DFT results

* monoclinic Mg2Pd4Zn3 (No. 12): r2SCAN meta-GGA mean Bader basin volume (Mg) 5.3 Å³, mean Bader basin volume (Pd) 20.3 Å³, mean Bader basin volume (Zn) 13.6 Å³
* tetragonal GdNaO8W2 (No. 82): r2SCAN meta-GGA mean Bader basin volume (Na) 8.1 Å³, mean Bader basin volume (Gd) 14.1 Å³, mean Bader basin volume (W) 10.0 Å³, mean Bader basin volume (O) 14.1 Å³
* monoclinic BaPt2Sn2 (No. 11): r2SCAN meta-GGA mean Bader basin volume (Ba) 25.3 Å³, mean Bader basin volume (Pt) 26.6 Å³, mean Bader basin volume (Sn) 21.4 Å³
* Ag6MgF12 (R-3): r2SCAN meta-GGA mean Bader basin volume (Ag) 16.8 Å³, mean Bader basin volume (Mg) 4.5 Å³, mean Bader basin volume (F) 13.5 Å³
* orthorhombic Fe2GaSc (No. 51): r2SCAN meta-GGA mean Bader basin volume (Sc) 11.9 Å³, mean Bader basin volume (Fe) 14.1 Å³, mean Bader basin volume (Ga) 21.7 Å³
* trigonal La3SnZn2 (No. 164): r2SCAN meta-GGA mean Bader basin volume (La) 25.7 Å³, mean Bader basin volume (Zn) 27.2 Å³, mean Bader basin volume (Sn) 37.8 Å³
* cubic AsRb3S3 (No. 198): r²SCAN+rVV10 mean Bader basin volume (Rb) 29.1 Å³, mean Bader basin volume (As) 27.2 Å³, mean Bader basin volume (S) 37.4 Å³
* tetragonal Pt5SiZr (No. 123): r2SCAN meta-GGA mean Bader basin volume (Zr) 11.3 Å³, mean Bader basin volume (Pt) 18.4 Å³, mean Bader basin volume (Si) 8.0 Å³
* BiClCu3O8Se2 francisite: r²SCAN+U+rVV10 mean Bader basin volume (Bi) 17.3 Å³, mean Bader basin volume (Cu) 10.6 Å³, mean Bader basin volume (Se) 16.3 Å³, mean Bader basin volume (Cl) 31.9 Å³, mean Bader basin volume (O) 13.1 Å³
* orthorhombic Ir2MgO6Pd (No. 65): r2SCAN meta-GGA mean Bader basin volume (Mg) 5.3 Å³, mean Bader basin volume (Pd) 15.1 Å³, mean Bader basin volume (Ir) 12.8 Å³, mean Bader basin volume (O) 10.9 Å³
* monoclinic HfN4Sc5 (No. 12): r2SCAN meta-GGA mean Bader basin volume (Sc) 12.2 Å³, mean Bader basin volume (Hf) 11.2 Å³, mean Bader basin volume (N) 14.2 Å³
* rhombohedral Al2GeNiO6 (No. 146): r²SCAN+U mean Bader basin volume (Ni) 8.5 Å³, mean Bader basin volume (Al) 3.2 Å³, mean Bader basin volume (Ge) 6.2 Å³, mean Bader basin volume (O) 11.5 Å³